{"compound": "MgRh4Zr3", "space_group": "R-3m", "method": "SevenNet-l3i5 (machine-learned potential)", "unit-cell volume (hexagonal axes, 24 atoms) [Å³]": 420.7}